Simulation summary

With HSE06 + SOC, we obtain for electrons in monoclinic calcium acid pyrophosphate (CaH₂P₂O₇) in No. 15 a highest power factor over relaxation time (300 K) of 3.0 ×10¹⁰ W/(m K² s), a highest power factor over relaxation time (600 K) of 8.4 ×10¹⁰ W/(m K² s) and a highest power factor over relaxation time (900 K) of 16 ×10¹⁰ W/(m K² s).

Calculations on trigonal Cm₂O₂(CN₂) in No. 164 with DFT-HSE06 yield a computed least direct gap of 4.57 eV and a computed band gap with spin-orbit coupling of 4.19 eV.